Simulation summary

Q: What does HSE06 + spin-orbit coupling give for Cd₂Sn₂Sb₃As [C2]?
A: The undoped conductivity over relaxation time (300 K) is 0.21 ×10¹⁸ per Ω m s, the undoped conductivity over relaxation time (600 K) is 0.73 ×10¹⁸ per Ω m s and the undoped conductivity over relaxation time (900 K) is 1.5 ×10¹⁸ per Ω m s.